Computed values

SrFe2SiO5 (space group P212121) by r2SCAN+U => net magnetization 0.00 μB per atom
wurtzite gallium(III) nitride, calcium diffusing interstitially, charge state +2 by DFT-r2SCAN (remark: this method missed its lab check) => migration energy within the (0 0 1) plane 1.31 eV
CoNi5 (space group P2/m) by LAK => net magnetization 0.94 μB per atom
Pd5Se4 (space group I4/m) by DFT (LDA) => shear modulus 18 GPa, E-modulus 52 GPa